DFT results

Fe2NiSi [F-43m, cubic]
functional: r2SCAN meta-GGA
unit cell volume (16 atoms): 177.9 Å³

InGaNAs [P3m1, trigonal]
functional: PET-OMAD-S (machine-learned potential)
unit cell volume (4 atoms): 75.51 Å³
volume per atom: 18.88 Å³